Calculated properties

| Compound | Symmetry | Theory | Result |
|---|---|---|---|
| Ge3Pt | Pm-3m | DFT-r2SCAN | unit cell volume (12 atoms) 220.0 Å³ |
| Ga19P4Sb15 | R3 | DFT-r2SCAN | unit cell volume (hexagonal axes) 3053 Å³; number of formula units Z 3 |
| AlGaSbAs | Cmmm | DFT (LDA) | unit cell volume 428.2 Å³; number of formula units Z 4; volume per atom 26.76 Å³ |
| BaSrO2 | P4/mmm | HISS | unit cell volume 76.40 Å³; number of formula units Z 1 |
| Nb7C2N5 | Immm | PET-OMAD-S (machine-learned potential) | unit cell volume 299.1 Å³; number of formula units Z 2; volume per atom 10.68 Å³ |
| MoP4TaW2 | Amm2 | MS2 | unit cell volume (Z = 2) 233.6 Å³ |
| BiLa4LuO24V6 | I-4m2 | DFT-r2SCAN | unit cell volume (72 atoms) 1056 Å³ |
| HfO12V4 | R-3 | DFT-HSE06 | unit cell volume (hexagonal axes) 1659 Å³; number of atoms in the cell 102 |